First-principles data

Formula & Space group & Case & Functional & Result \\
\hline
orthorhombic Al$_2$IrCa & Pnma, orthorhombic & - & r²SCAN & D(E$_F$) with spin-orbit interaction 0.20 per eV per atom; cohesive energy including spin-orbit coupling 4.70 eV/atom \\
orthorhombic AuZr$_4$N$_2$ & Cmcm, orthorhombic & - & r²SCAN & zirconium 4d density of states at the Fermi energy per eV per zirconium atom 0.57; gold 5d density of states at the Fermi energy per eV per gold atom 0.14; nitrogen 2p density of states at the Fermi energy per eV per nitrogen atom 0.083 \\
X2-yttrium orthosilicate & - & point defect N$_{O}$ & r2SCAN, against HSE06's band edges & donor ionization energy ΔE$_D$ from the conduction band edge 4.83 eV; deepest defect level measured from the nearest band edge 2.62 eV; acceptor transition level relative to the valence band maximum 2.62 eV; classical capture barrier height in the configuration coordinate diagram 1.29 eV; acceptor-related photoluminescence band maximum ħω_max 2.59 eV \\
Ho3AlC & Pm-3m & - & HSE06 & S (undoped, 300 K) -32 uV/K; S (undoped, 600 K) -31 uV/K; S (undoped, 900 K) -25 uV/K \\
tetragonal Co$_4$Ag & I4/m, tetragonal & biaxially strained by +1.5% in the (001) plane & LDA & net magnetic moment μ 1.29 μ_B/atom \\
Ca2FeN2 & C2/m & - & r²SCAN & maximum spin moment within an atomic sphere 2.59 Bohr magnetons \\
monoclinic BaSnP$_2$O$_8$ & C2/m, monoclinic & point defect H$_{i}$ & r2SCAN with HSE06 band edges & FWHM at 300 K of the luminescence from hole capture by a centre of charge -1 0.82 eV \\
low quartz (silica) & - & Ga$_{Si}$–S$_{O}$ center & HSE06 & pairing energy for (Ga$_{Si}$–S$_{O}$)$^{••}$ from Ga$_{Si}^{•}$ + S$_{O}^{•}$ (isolated defects minus complex) 4.00 eV; pairing energy for (Ga$_{Si}$–S$_{O}$)$^{•}$ from Ga$_{Si}^{×}$ + S$_{O}^{•}$ (isolated defects minus complex) 2.80 eV; pairing energy for (Ga$_{Si}$–S$_{O}$)$^{×}$ from Ga$_{Si}$′ + S$_{O}^{•}$ (isolated defects minus complex) 2.03 eV; pairing energy for (Ga$_{Si}$–S$_{O}$)′ from Ga$_{Si}$′ + S$_{O}^{×}$ (isolated defects minus complex) 0.72 eV \\